Computed values

crystal; symmetry; theory; result
PbHg6Te7; No. 160; PBEsol; "volume of the unit cell (hexagonal axes) 1522 Å³; number of formula units Z 3"
Cu3BiTe4; No. 12; HISS; "volume of the unit cell 402.0 Å³; number of atoms in the cell 16"